Formula	Symmetry	Method	α_direct at λ = 589 nm [per μm]	Maximum theoretical PV efficiency for a 0.5-micrometer-thick absorber (direct absorption only) [%]
I2Rb	I4/mmm	r2SCAN+rVV10 shifted to the HSE06 gap	0.00	19.4
La2O7U2	Fd-3m	r2SCAN+U shifted to the HSE06 gap	5.7	25.1
CdP2Rb2Zn	P-6m2	r2SCAN+rVV10 shifted to the HSE06 gap	10	22.3